DFT results

monoclinic ZrO2 (P2_1/c), Si–Y defect pair (Si(Zr)–Y(Zr)) by HSE06 => binding energy of the complex (Fermi energy at mid-gap, positive if bound) 0.45 eV, binding energy of the complex (neutral pair from neutral constituents, positive if bound) 0.80 eV
α-Al2O3 (R-3c), C on Al's site next to F on O's site by r2SCAN (remark: C_Al–F_O(-3) has rearranged away from the named sites; C_Al–F_O can rearrange into a lower defect; the host may rearrange around C_Al(-3)) => binding energy of the complex (C(Al)′′′ + F(O)× -> (C(Al)-F(O))′′′, positive if bound) 5.18 eV
ZnGaInO4 (P2/m), Sn–F defect pair (Sn(Ga)–F(i)), ordered mixed crystal by r2SCAN (remark: F_i can rearrange into a lower defect) => binding energy of the complex (Sn(Ga)• + F(i)× -> (Sn(Ga)-F(i))•, positive if bound) 0.50 eV, binding energy of the complex (Sn(Ga)• + F(i)′ -> (Sn(Ga)-F(i))×, positive if bound) 0.88 eV
InP, Sn–H defect pair (Sn(In)–H(i)) by HSE06 => binding energy of the complex (Fermi energy at the valence band edge, positive if bound) -0.29 eV, binding energy of the complex (Fermi energy at mid-gap, positive if bound) -0.29 eV, binding energy of the complex (Fermi energy at the conduction band edge, positive if bound) 0.86 eV, binding energy of the complex (neutral pair from neutral constituents, positive if bound) 0.91 eV
alpha-quartz SiO2 (P3_221), F–vacancy defect pair (F(O)–V(O)) by HSE06 (remark: the host may rearrange around F_O(0)) => binding energy of the complex (F(O)× + V(O)× -> (F(O)-V(O))×, positive if bound) 0.67 eV
Si, Al–N defect pair (Al(Si)–N(Si)) by HSE06 => binding energy of the complex (Al(Si)′ + N(Si)• -> (Al(Si)-N(Si))×, positive if bound) 1.60 eV, binding energy of the complex (Al(Si)′ + N(Si)× -> (Al(Si)-N(Si))′, positive if bound) 0.99 eV
AlN, Be–Y defect pair (Be(Al)–Y(Al)) by r2SCAN (remark: the host may rearrange around Be_Al–Y_Al(+1)) => binding energy of the complex (Be(Al)× + Y(Al)• -> (Be(Al)-Y(Al))•, positive if bound) 0.42 eV
monoclinic HfO2, S–Si defect pair (S(O)–Si(Hf)) by PBE0 (remark: the host may rearrange around S_O–Si_Hf(+8); S_O–Si_Hf(+8) may not be converged; S_O(+8) may not be converged; a level of S_O–Si_Hf may be missing) => binding energy of the complex (S(O)•••••••• + Si(Hf)× -> (S(O)-Si(Hf))••••••••, positive if bound) 3.43 eV
ZnO, Na–Si defect pair (Na(Zn)–Si(Zn)) by HSE06 (remark: a level of Na_Zn may be missing) => binding energy of the complex (Na(Zn)′ + Si(Zn)•• -> (Na(Zn)-Si(Zn))•, positive if bound) 1.14 eV
ZrHfO4 (Pc), F–vacancy defect pair (F(O)–V(Zr)), ordered mixed crystal by r2SCAN (remark: the host may rearrange around F_O–v_Zr(0); F_O–v_Zr can rearrange into a lower defect; the host may rearrange around v_Zr(-1); v_Zr can rearrange into a lower defect) => binding energy of the complex (F(O)• + V(Zr)′ -> (F(O)-V(Zr))×, positive if bound) 0.91 eV
ZrSiO4 (I4_1/amd), Y–Y defect pair (Y(Zr)–Y(Zr)) by PBE0 => binding energy of the complex (Y(Zr)× + Y(Zr)× -> (Y(Zr)-Y(Zr))×, positive if bound) 0.37 eV, binding energy of the complex (Y(Zr)′ + Y(Zr)× -> (Y(Zr)-Y(Zr))′, positive if bound) 0.14 eV, binding energy of the complex (Y(Zr)′ + Y(Zr)′ -> (Y(Zr)-Y(Zr))′′, positive if bound) -0.33 eV
cubic Y2O3 (Ia-3), F–H defect pair (F(O)–H(i)) by HSE06 => binding energy of the complex (Fermi level at the host's own trapped hole's level, positive if bound) -0.25 eV, binding energy of the complex (Fermi energy at mid-gap, positive if bound) -0.25 eV, binding energy of the complex (Fermi energy at the conduction band edge, positive if bound) -0.28 eV, binding energy of the complex (neutral pair from neutral constituents, positive if bound) 3.71 eV
zinc blende BN, Mg–Mg defect pair (Mg(B)–Mg(B)) by HSE06 => binding energy of the complex (Mg(B)× + Mg(B)× -> (Mg(B)-Mg(B))×, positive if bound) 0.42 eV, binding energy of the complex (Mg(B)′ + Mg(B)× -> (Mg(B)-Mg(B))′, positive if bound) 0.46 eV, binding energy of the complex (Mg(B)′ + Mg(B)′ -> (Mg(B)-Mg(B))′′, positive if bound) -0.82 eV
beta-Ga2O3 (C2/m), O–O defect pair (O(i)–O(i)) by HSE06 (remark: O_i–O_i(-4) may not be converged) => binding energy of the complex (Fermi energy at the conduction band edge, positive if bound) -0.11 eV
Ge, B–P defect pair (B(Ge)–P(Ge)) by HSE06 => binding energy of the complex (Fermi energy at the valence band edge, positive if bound) 0.20 eV, binding energy of the complex (Fermi energy at mid-gap, positive if bound) 0.20 eV, binding energy of the complex (Fermi energy at the conduction band edge, positive if bound) 0.20 eV, binding energy of the complex (neutral pair from neutral constituents, positive if bound) 0.95 eV
GaN, Sn–Sn defect pair (Sn(Ga)–Sn(Ga)) by r2SCAN => binding energy of the complex (Sn(Ga)• + Sn(Ga)• -> (Sn(Ga)-Sn(Ga))••, positive if bound) -0.50 eV
3C-SiC (F-43m), B–C defect pair (B(Si)–C(Si)) by HSE06 => binding energy of the complex (B(Si)• + C(Si)× -> (B(Si)-C(Si))•, positive if bound) 0.90 eV, binding energy of the complex (B(Si)× + C(Si)× -> (B(Si)-C(Si))×, positive if bound) 0.47 eV, binding energy of the complex (B(Si)′ + C(Si)× -> (B(Si)-C(Si))′, positive if bound) -0.05 eV
α-CaF2, vacancy–F defect pair (V(Ca)–F(i)) by HSE06 => binding energy of the complex (V(Ca)′ + F(i)× -> (V(Ca)-F(i))′, positive if bound) 1.27 eV, binding energy of the complex (V(Ca)′′ + F(i)× -> (V(Ca)-F(i))′′, positive if bound) 0.42 eV
A-type La2O3, Al–H defect pair (Al(La)–H(i)) by HSE06 => binding energy of the complex (Fermi level at the host's own trapped hole's level, positive if bound) 0.42 eV, binding energy of the complex (Fermi energy at mid-gap, positive if bound) 0.85 eV, binding energy of the complex (Fermi energy at the conduction band edge, positive if bound) -0.17 eV, binding energy of the complex (neutral pair from neutral constituents, positive if bound) 1.11 eV
C (Fd-3m), H–H defect pair (H(i)–H(i)) by r2SCAN => binding energy of the complex (H(i)× + H(i)× -> (H(i)-H(i))×, positive if bound) 2.27 eV
β-Si3N4, P–Si defect pair (P(Si)–Si(N)) by HSE06 (remark: some electrons of P_Si–Si_N(-4) may be the host's own; P_Si–Si_N(-4) may not be converged; P_Si–Si_N can rearrange into a lower defect; the host may rearrange around P_Si–Si_N(-4); some electrons of P_Si(-3) may be the host's own) => binding energy of the complex (P(Si)′′′ + Si(N)′ -> (P(Si)-Si(N))′′′′, positive if bound) 2.69 eV
rutile SnO2 (P4_2/mnm), F–vacancy defect pair (F(O)–V(Sn)) by HSE06 (remark: the host may rearrange around F_O–v_Sn(0); F_O–v_Sn can rearrange into a lower defect; v_Sn(0) can rearrange into a lower defect; the host may rearrange around v_Sn(0); v_Sn can rearrange into a lower defect) => binding energy of the complex (neutral pair from neutral constituents, positive if bound) 2.78 eV
GaAs, In–O defect pair (In(Ga)–O(As)) by HSE06 => binding energy of the complex (Fermi energy at the valence band edge, positive if bound) 0.30 eV, binding energy of the complex (Fermi energy at mid-gap, positive if bound) 0.30 eV, binding energy of the complex (neutral pair from neutral constituents, positive if bound) 0.34 eV
C-type Sc2O3, oxygen divacancy (V(O)–V(O)) by PBE0 => binding energy of the complex (V(O)•• + V(O)•• -> (V(O)-V(O))••••, positive if bound) -0.81 eV, binding energy of the complex (V(O)• + V(O)•• -> (V(O)-V(O))•••, positive if bound) -0.37 eV, binding energy of the complex (V(O)• + V(O)• -> (V(O)-V(O))••, positive if bound) -0.09 eV, binding energy of the complex (V(O)× + V(O)• -> (V(O)-V(O))•, positive if bound) 0.36 eV, binding energy of the complex (V(O)× + V(O)× -> (V(O)-V(O))×, positive if bound) 0.16 eV, binding energy of the complex (V(O)′ + V(O)× -> (V(O)-V(O))′, positive if bound) 0.36 eV